Simulation summary

compound; space group; functional; result
KLaSe₂; R3̄m, No. 166; r²SCAN+rVV10; "unit cell volume (hexagonal axes) 381.8 Å³; number of formula units Z 3"
t-hafnium oxide; -; SCAN; unit cell volume (6 atoms) 65.13 Å³
low cristobalite (silica); -; Vashishta (force field); unit cell volume (12 atoms) 162.6 Å³
Ca2TaN3; Cmce; r2SCAN; unit cell volume (Z = 8) 749.3 Å³
Sc₂RuAl; P4/mmm, No. 123; r2SCAN; "unit cell volume 71.60 Å³; number of atoms in the cell 4"
SrMgSn₂O₆; R3̄, No. 148; r2SCAN; "unit cell volume (hexagonal axes) 778.8 Å³; number of formula units Z 6"
La2MgIrO6; P21/c; r2SCAN; unit cell volume (20 atoms) 248.8 Å³
Ba₂FeCrO₅; Pmma, No. 51; r²SCAN+U; "unit cell volume 560.5 Å³; number of formula units Z 4"
Pb₂ZrSnO₆; R3m, No. 160; PBE; "unit cell volume (hexagonal axes) 440.6 Å³; number of atoms in the cell 30; volume per atom 14.69 Å³"
Ba₂ZrPbO₆; P4/mmm, No. 123; PW91; "unit cell volume 159.2 Å³; number of formula units Z 1"
IrSn2; Fm-3m; PBEsol; "unit cell volume (Z = 4) 255.6 Å³; volume per atom 21.30 Å³"
body-centered cubic tin; -; CHGNet 0.3.0 (machine-learned potential); "unit cell volume 55.59 Å³; number of atoms in the cell 2; volume per atom 27.79 Å³"
ScMgAg₂Au₃; C2, No. 5; HSE12s; "unit cell volume 261.9 Å³; number of atoms in the cell 14"
PtPdGa₂; P4/mmm, No. 123; PBEsol; "unit cell volume (4 atoms) 58.38 Å³; volume per atom 14.59 Å³"
WMnB; Pnma; r2SCAN; "unit cell volume 127.6 Å³; number of atoms in the cell 12"
Si; Ia-3; MACE-MPA-0 (machine-learned potential); "unit cell volume (16 atoms) 294.6 Å³; volume per atom 18.41 Å³"
cubic strontium titanate; Pm3̄m, No. 221; MS2; unit cell volume (5 atoms) 60.00 Å³
Ge₂ZrTiO₈; Cmm2, No. 35; MS-PBEl; unit cell volume (24 atoms) 257.0 Å³
Sn₂OS₃; P2₁/m, No. 11; r²SCAN+rVV10; unit cell volume (Z = 2) 254.0 Å³
pilsenite (Bi4Te3); R-3m; PBEsol; "unit cell volume (hexagonal axes, Z = 3) 708.1 Å³; volume per atom 33.72 Å³"
Th4As3PTe4; I-42m; SevenNet-l3i5 (machine-learned potential); unit cell volume (Z = 2) 655.0 Å³
α-tin monoxide; -; PBE+D3(BJ); unit cell volume (4 atoms) 69.25 Å³
TiNi₂Ga; P4/mmm, No. 123; r2SCAN; "unit cell volume 50.92 Å³; number of atoms in the cell 4"
fcc titanium; -; LDA; "unit cell volume (4 atoms) 64.47 Å³; volume per atom 16.12 Å³"
Ba2ZnGe; R3m; r²SCAN+rVV10; "unit cell volume (hexagonal axes, Z = 3) 449.3 Å³; volume per atom 37.44 Å³"
AsNbO₄; P4̄m2, No. 115; PBEsol; unit cell volume (6 atoms) 64.88 Å³
TiWN; Cm; PET-MAD-S 1.6 (machine-learned potential); unit cell volume (Z = 6) 216.6 Å³
indium niobate; I4₁/a, No. 88; r2SCAN; "unit cell volume 276.8 Å³; number of formula units Z 4"
PtPd₂; P3̄m1, No. 164; PBE; "unit cell volume 46.06 Å³; number of atoms in the cell 3"
Cs₂PtH₂; I4/mmm, No. 139; PET-MAD-S 1.6+D3(BJ) (machine-learned potential); "unit cell volume (10 atoms) 249.6 Å³; volume per atom 24.96 Å³"
Cs₂Ag₂UTe₄; C2/m, No. 12; r²SCAN+rVV10; unit cell volume (18 atoms) 631.3 Å³
SrBe₂Si₂O₇; Pmn2₁, No. 31; r2SCAN; "unit cell volume 255.6 Å³; number of atoms in the cell 24; volume per atom 10.65 Å³"